Computed values

compound & space group & method & result \\
\hline
tetragonal Ca₂Sb & I4/mmm, No. 139 & r²SCAN+rVV10 & mean force-constant self-term for Ca 60 N/m; mean force-constant self-term for Sb 70 N/m \\
PtSe & P42/mmc & r²SCAN & mean force-constant self-term for Pt 218 N/m; mean force-constant self-term for Se 241 N/m \\